Simulation summary

When RbBe3H7 (space group P1) is calculated with r²SCAN+rVV10, the volume of the unit cell (Z = 1) is 115.1 Å³ and the volume per atom is 10.46 Å³. We ran DFT-PBEsol on Ti4TaCo3 (space group P4/mmm, #123) and found that its unit cell volume (Z = 1) is 109.7 Å³. We ran r²SCAN+U on KMgFeF6 (space group Ima2, #46) and found that its unit-cell volume (Z = 4) is 555.5 Å³. We ran DFT-PBEsol on KVOSe (space group Pmm2, #25) and found that its unit cell volume (4 atoms) is 88.89 Å³.